Calculated properties

Formula	Space group	Functional	Formation energy [eV/atom]	expt.
Co	Fm-3m	r²SCAN	0.00	formation enthalpy 0.11 kcal/mol (face-centered cubic, 298 K, relative to hexagonal Co)